Calculated properties

At the mBJ level, tetragonal potassium copper carbide (KCuC2) (space group #131) shows a median optical transition energy E_med of 4.920 eV.
At the HSEsol level, cubic osmium germanide (OsGe) (space group #198) shows a median optical transition energy E_med of 3.708 eV.